DFT results

Formula; Space group; Case; Method; Surface energy γ [J/m^2]
LiNiSi; Pnma; (101) surface, no spin; r2SCAN; 1.0